monoclinic Ag2HfAs2O6 [#12], free carriers (electrons) | HSE06 + SOC | highest power factor over relaxation time (300 K) 3.1 ×10¹⁰ W/(m K² s) | highest power factor over relaxation time (600 K) 8.3 ×10¹⁰ W/(m K² s) | highest power factor over relaxation time (900 K) 14 ×10¹⁰ W/(m K² s)
tetragonal Rb4AgBr5 [#79] | r2SCAN+rVV10 | energy above hull 54 meV/atom | cohesive energy 3.02 eV/atom | density 3.87 g/cm³
tetragonal Hf4TaW3Si4 [#121] | MACE-MPA-0 (machine-learned potential) | volume 17 Å³ per atom
tetragonal GaCrRhO6 [#102] | r²SCAN | spin polarisation at Fermi level 100 %